* BaTl<sub>2</sub>W<sub>2</sub>O<sub>8</sub> (space group #166): SevenNet-0 (machine-learned potential) cell volume per atom 20 Å^3/atom
* Na<sub>4</sub>Y<sub>3</sub>BiTe<sub>8</sub> (space group #166): r2SCAN+rVV10 cell volume per atom 31 Å^3/atom